We ran PET-MAD-S 1.6 (machine-learned potential) on rock-salt PbTe [Fm-3m] and found that its unit-cell volume (8 atoms) is 281.2 Å³.

We ran rigid-ion Morse (force field) on CaMgO$_2$ (calcium magnesium oxide) [#123] and found that its volume of the unit cell (Z = 1) is 47.89 Å³ and its volume per atom is 11.97 Å³.

When BaSrRu2O6 [Imm2] is calculated with PBEsol, the cell volume V is 245.9 Å³ and the number of formula units Z is 2.

When CSi$_2$ [#12] is calculated with PBE, the cell volume V is 160.8 Å³ and the number of atoms in the cell is 12.